First-principles data

We ran r²SCAN+rVV10 on Ca<sub>3</sub>Ni<sub>2</sub>Ga<sub>9</sub> intermetallic in Immm and found that its total magnetic moment is 0.00 μB per formula unit.
When La<sub>2</sub>PdS<sub>5</sub> (lanthanum palladium sulfide) in Pc is calculated with r²SCAN+rVV10, the net moment is 0.00 μB/formula unit.
We ran r²SCAN on PbOs<sub>2</sub>O<sub>6</sub> (lead osmium oxide) in P-31m and found that its magnetic moment is 0.00 μB per formula unit.
We ran PBEsol+SOC on Fe3NiS6 in R-3 (remark: another spin order may be lower) and found that its total magnetic moment is 2.60 μB per formula unit.
When Zr3O7 in P21/c is calculated with r²SCAN+rVV10, the net magnetic moment is 0.00 μB per formula unit.
When RbKTeO<sub>4</sub> in Ama2 is calculated with r²SCAN, the magnetic moment per formula unit is 0.00 μB.
We ran r²SCAN+U on LaCuO<sub>2</sub> (lanthanum copper oxide) in P6<sub>3</sub>/mmc and found that its net moment is 0.00 μB/formula unit.
When VZrSe<sub>4</sub> (vanadium zirconium selenide) in P-6m2 is calculated with rev-vdW-DF2 (remark: another spin order may be lower), the magnetic moment per formula unit is 0.88 μB.
We ran PBEsol on ScCuFe2S4 in P4/mmm (remark: another spin order may be lower) and found that its net moment per formula unit is 4.49 μB.
When manganese bismuth selenide in C2/m is calculated with r²SCAN+rVV10, the total spin moment is 0.00 μB per formula unit.
When HgZnTe2 in Pmc21 is calculated with PBE, the total spin moment is 0.00 μB/formula unit.
We ran r²SCAN on YOs<sub>2</sub>SiC in Cmcm and found that its net moment per formula unit is 0.00 μB.